DFT results

a-Ni3B | r2SCAN (remark: a learned potential made the glass) | density d: 8.29 g/cm^3